First-principles data

With Meep, on r²SCAN, we obtain for TiV2N in P4/nmm a wire grid polarizer contrast ratio at 248 nm of 27.1 dB and a wire-grid transmittance T at λ = 248 nm of 49 %.